Computed values

K2NaSb [F-43m], element: Na by PBEsol, harmonic → ω_upper/ω_lower for the first phonon band gap (PBEsol, 1 if none) 1, PBEsol zero-point energy 17.9 meV/atom, vibrational contribution to the entropy at T = 298 K from DFT-PBEsol 188.8 J/(mol K), phonon band centre of the Na sublattice (DFT-PBEsol) 118 1/cm, Na-sublattice mean force constant with the PBEsol functional 20 N/m, single-axis r.m.s. vibration amplitude of sodium at 0 K calculated with the PBEsol functional 0.0853 Å
CaGa [Cmcm] by PET-OMAD-S (machine-learned potential) → lowest zone-center optical phonon frequency (negative if imaginary) 106.1 1/cm, mean linear thermal expansivity at 300 K 24.52 ppm/K, macroscopic Grüneisen parameter at 300 K 1.615, isobaric heat capacity C_p at T = 300 K 49.82 J/(mol K), 298.15 K entropy 77.24 J/(mol K)